Calculated properties

When tetragonal Ag2AlTi3 (P4/mmm, No. 123) is calculated with HSE (remark: without LO-TO splitting), the maximum zone-center phonon frequency (no LO-TO splitting) is 318 cm⁻¹.

We ran r²SCAN on Zn2Si2Bi3Sb (C2) (remark: without LO-TO splitting) and found that its maximum zone-center phonon frequency (no LO-TO splitting) is 315 cm⁻¹.

When monoclinic PbS2Se2Si (C2, No. 5) is calculated with PET-OMat-S (machine-learned potential) (remark: without LO-TO splitting), the maximum zone-center phonon frequency (no LO-TO splitting) is 512 cm⁻¹.

We ran r²SCAN on orthorhombic AsBiGa3P (Imm2, No. 44) (remark: without LO-TO splitting) and found that its maximum zone-center phonon frequency (no LO-TO splitting) is 328 cm⁻¹.

When hexagonal FLaO3Si (P-62c, No. 190) is calculated with r²SCAN (remark: without LO-TO splitting), the maximum zone-center phonon frequency (no LO-TO splitting) is 1145 cm⁻¹.

We ran r²SCAN on VGeO4 (I-4) (-3% uniaxial strain along [001], other dimensions held) (remark: without LO-TO splitting) and found that its maximum zone-center phonon frequency (no LO-TO splitting) is 903 cm⁻¹.

When orthorhombic O4RhScZn (Imma, No. 74) (under biaxial strain of +1.5% in the (100) plane, other dimensions fixed) is calculated with r²SCAN (remark: without LO-TO splitting), the maximum zone-center phonon frequency (no LO-TO splitting) is 624 cm⁻¹.

We ran HSEsol on rhombohedral CdMgSe3Zn (R3m, No. 160) (remark: without LO-TO splitting) and found that its maximum zone-center phonon frequency (no LO-TO splitting) is 301 cm⁻¹.

We ran r²SCAN on NaGe3P3 (Pmc21) (remark: without LO-TO splitting) and found that its maximum zone-center phonon frequency (no LO-TO splitting) is 400 cm⁻¹.

We ran GGA-PBEsol on tetragonal H4PtSr2 (I4/mmm, No. 139) (biaxially strained by -1% in the (001) plane) (remark: without LO-TO splitting) and found that its maximum zone-center phonon frequency (no LO-TO splitting) is 1992 cm⁻¹.

When orthorhombic HgPb3S3Se (Pmmm, No. 47) is calculated with HSE (remark: without LO-TO splitting), the maximum zone-center phonon frequency (no LO-TO splitting) is 202 cm⁻¹.

We ran PET-OMAD-S (machine-learned potential) on α-O3SiSr (biaxially strained by +1.6% in the (100) plane) (remark: without LO-TO splitting) and found that its maximum zone-center phonon frequency (no LO-TO splitting) is 1096 cm⁻¹.